Calculated properties

With r²SCAN, we obtain for YCoSn (C2/m) an Y 4d contribution to N(EF) in states per eV per Y atom of 0.40, a Co 3d contribution to N(EF) in states per eV per Co atom of 0.79, a Sn 5s contribution to N(EF) in states per eV per Sn atom of 0.017 and a Sn 5p contribution to N(EF) in states per eV per Sn atom of 0.25.
Calculations on La7Ni16 (I-42m) with r²SCAN yield a La 5d contribution to N(EF) in states per eV per La atom of 0.47, a La 4f contribution to N(EF) in states per eV per La atom of 0.047 and a Ni 3d contribution to N(EF) in states per eV per Ni atom of 0.38.
Calculations on Ti10VSb5 (I422) with r²SCAN yield a Ti 3d contribution to N(EF) in states per eV per Ti atom of 1.07, a V 3d contribution to N(EF) in states per eV per V atom of 0.83, a Sb 5s contribution to N(EF) in states per eV per Sb atom of 0.007 and a Sb 5p contribution to N(EF) in states per eV per Sb atom of 0.072.
Calculations on LiMgGe (Pmmn) with r²SCAN yield a Ge 4s contribution to N(EF) in states per eV per Ge atom of 0.021 and a Ge 4p contribution to N(EF) in states per eV per Ge atom of 0.35.